Computed values

## Ia-3 Lu2O3(110) on F-43m ZnTe(110)
r2SCAN+rVV10 with HSE06 band edges results
valence offset (film less substrate): -2.41 eV
conduction offset (film less substrate): 1.27 eV

## CdGeAs<sub>2</sub>(110)/InP(110) stack
r2SCAN+rVV10 results
remark: not checked against measurements
valence offset (film less substrate): 0.42 eV
conduction offset (film less substrate): -0.52 eV

## cubic BeSe (100) with an orthorhombic Ag₂BaSnSe₄ (001) overlayer
r2SCAN+rVV10 with HSE06 band edges results
valence offset (film less substrate): 1.61 eV
conduction offset (film less substrate): -0.856 eV

## Dy<sub>2</sub>O<sub>3</sub>(110)/Cs<sub>2</sub>TeCl<sub>6</sub>(110) stack
r2SCAN+rVV10 with HSE06 band edges results
remark: 4f levels left out
valence offset (film less substrate): 0.425 eV
conduction offset (film less substrate): 2.73 eV

## ScCl<sub>3</sub>(0001)/CaTe(100) stack
r2SCAN+rVV10 with HSE06 band edges results
valence offset (film less substrate): -4.23 eV
conduction offset (film less substrate): -1.10 eV

## RbTbSe<sub>2</sub>(0001)/cubic ZrO<sub>2</sub>(111) stack
r2SCAN+rVV10 with HSE06 band edges results
remark: 4f levels left out
valence offset (film less substrate): 4.60 eV
conduction offset (film less substrate): 2.14 eV

## Ca<sub>2</sub>GeO<sub>4</sub>(100)/SrGd<sub>2</sub>O<sub>4</sub>(001) stack
r2SCAN+rVV10 with HSE06 band edges results
remark: 4f levels left out
valence offset (film less substrate): -0.81 eV
conduction offset (film less substrate): -0.45 eV

## P63/mmc BaNiO3(11-20) on Fmmm Cs2P3(001)
r2SCAN+rVV10 with HSE06 band edges results
valence offset (film less substrate): -2.67 eV
conduction offset (film less substrate): -0.861 eV

## I-42d MgGeP2(110) on I-42d AgAlSe2(110)
r2SCAN+rVV10 with HSE06 band edges results
remark: not checked against measurements
valence offset (film less substrate): 0.24 eV
conduction offset (film less substrate): 0.01 eV

## Ge(111)/InN(10-10) stack
r2SCAN+rVV10 with HSE06 band edges results
valence offset (film less substrate): 1.43 eV
conduction offset (film less substrate): 1.42 eV

## cubic C(110)/As<sub>2</sub>Se<sub>3</sub>(010) stack
r2SCAN+rVV10 with HSE06 band edges results
valence offset (film less substrate): -0.626 eV
conduction offset (film less substrate): 2.71 eV

## cubic ZrO<sub>2</sub>(110)/Mg<sub>3</sub>P<sub>2</sub>O<sub>8</sub>(011) stack
r2SCAN+rVV10 with HSE06 band edges results
valence offset (film less substrate): 1.14 eV
conduction offset (film less substrate): -1.11 eV